DFT results

| Formula | Space group | Functional | Result |
|---|---|---|---|
| ZnSiP₂ (zinc silicon diphosphide) | Pna2₁ | PET-MAD-S 1.6 (machine-learned potential) | volume of the unit cell 303.7 Å³; number of formula units Z 4 |
| InCsCl₃ | I4/m | vdW-DF-cx | volume of the unit cell 3138 Å³; number of atoms in the cell 100; volume per atom 31.38 Å³ |
| cubic perovskite strontium tin oxide | - | MS2 | volume of the unit cell 67.26 Å³; number of atoms in the cell 5 |
| Ag₃HgP₂O₈ | C2/m | r²SCAN | volume of the unit cell 357.0 Å³; number of formula units Z 2; volume per atom 12.75 Å³ |
| GaZn₄Ba₄Li₄K₃F₂₄ | R3m | r²SCAN | volume of the unit cell (hexagonal axes, 120 atoms) 1566 Å³ |
| AlGaTa₄C₂ | P-6m2 | r²SCAN | volume of the unit cell (8 atoms) 113.7 Å³; volume per atom 14.21 Å³ |
| Sn₂Ge₆Se₆TeS | Imm2 | BEEF-vdW | volume of the unit cell (32 atoms) 834.1 Å³ |
| InBi₄Se₇ | P-3m1 | rev-vdW-DF2 | volume of the unit cell (Z = 1) 340.9 Å³; volume per atom 28.41 Å³ |
| CsKZnO2 | I4mm | GGA-PBEsol | volume of the unit cell 233.6 Å³; number of formula units Z 2 |
| Al₃NiLa₃Ge₂ | P-62m | PET-OMat-S (machine-learned potential) | volume of the unit cell (Z = 1) 200.4 Å³; volume per atom 22.27 Å³ |
| ScTaO₄ (scandium orthotantalate) | P2₁2₁2 | MACE-MPA-0+D3(BJ) (machine-learned potential) | volume of the unit cell 141.1 Å³; number of formula units Z 2 |
| AgScSe2 | Cm | r²SCAN | volume of the unit cell (16 atoms) 351.4 Å³ |